Within r2SCAN+SOC, Mn3Pd12Bi (P4/mmm, tetragonal) is found to have a total spin magnetisation (μ₀M_spin) of 0.70 T.